Computed values

r2SCAN run on hexagonal Sr2Cu6As3 (space group P-62m, no. 189) finished: wavelength (dip in reflectance) = 520 nm, reflectance (dip in reflectance) = 36 %
mTASK run on ferroelectric LiTaO3 (space group R3c, no. 161), Ta-site Ba, 1/8 substitution finished: net spin moment of the cell = 3 μB, largest spin moment on one atom = 0.637 μB